Calculated properties

According to r²SCAN+rVV10, hole self-trapping in C₁₇H₁₆N₂ in P-1 has a self-trapping energy of 0.18 eV, an energy level above the valence band maximum of 0.50 eV and a distortion energy E_dist of 0.32 eV.

At the r²SCAN+rVV10 level, hole self-trapping in zirconium molybdate (ZrMo₂O₈) in C2/m shows a self-trapping energy of 0.69 eV, an energy level above the valence band maximum of 2.04 eV and a distortion energy E_dist of 1.35 eV.

According to r²SCAN, a self-trapped hole in chalcopyrite BeSnAs2 in I-42d (remark: no self-trapped carrier was found) has a self-trapping energy of 0.00 eV.

According to r²SCAN, a self-localized electron in TaRhSr₄O₈ in Cmmm has a self-trapping energy of 0.29 eV, a depth of the level below the bottom of the conduction band of 1.17 eV, a distortion energy E_dist of 0.88 eV and an activation energy for hopping of 0.29 eV.

According to r²SCAN, a self-localized electron in strontium dialuminate (SrAl₄O₇) in C2/c (remark: no self-trapped carrier was found) has a self-trapping energy of 0.00 eV.

According to r²SCAN+rVV10, hole self-trapping in C₁₅H₁₈N₂O₂S in P-1 has a self-trapping energy of 0.23 eV, an energy level above the valence band maximum of 0.58 eV and a distortion energy E_dist of 0.35 eV.

According to r²SCAN, a self-localized electron in GaLaOS₂ in Pbcm (remark: no self-trapped carrier was found) has a self-trapping energy of 0.00 eV.

According to r²SCAN+rVV10, hole self-trapping in SnBa₃TeS₄ in Cmcm has a self-trapping energy of 0.34 eV, an energy level above the valence band maximum of 1.26 eV, a distortion energy E_dist of 0.92 eV and an activation energy for hopping of 0.17 eV.

According to r²SCAN, hole self-trapping in Y₂SrSi₃O₁₀ in P-1 has a self-trapping energy of 1.02 eV, an energy level above the valence band maximum of 2.40 eV, a distortion energy E_dist of 1.38 eV and an activation energy for hopping of 0.44 eV.

According to r²SCAN, hole self-trapping in CdNa₆Cl₈ in Fm-3m has a self-trapping energy of 0.76 eV, an energy level above the valence band maximum of 2.57 eV and a distortion energy E_dist of 1.81 eV.

At the r²SCAN level, hole self-trapping in Ge₇Si₂₅ in P1 (remark: no self-trapped carrier was found) shows a self-trapping energy of 0.00 eV.

According to r²SCAN+rVV10, hole self-trapping in BeCd₃Te₄ in P-43m (remark: no self-trapped carrier was found) has a self-trapping energy of 0.00 eV.

At the r²SCAN level, a self-trapped electron in InNbO4 in C2/m shows a self-trapping energy of 0.53 eV, a depth of the level below the bottom of the conduction band of 1.38 eV, a distortion energy E_dist of 0.85 eV and an activation energy for hopping of 0.12 eV.

According to r²SCAN, a self-localized electron in Cr₄BiRbO₁₄ in P2₁/c has a self-trapping energy of 0.63 eV, a depth of the level below the bottom of the conduction band of 1.36 eV, a distortion energy E_dist of 0.73 eV and an activation energy for hopping of 0.24 eV.

According to r²SCAN+rVV10, hole self-trapping in 3R-molybdenum disulfide in R3m (remark: no self-trapped carrier was found) has a self-trapping energy of 0.00 eV.

According to r²SCAN, a self-localized electron in lanthanum copper oxyselenide (LaCuOSe) in P4/nmm (remark: no self-trapped carrier was found) has a self-trapping energy of 0.00 eV.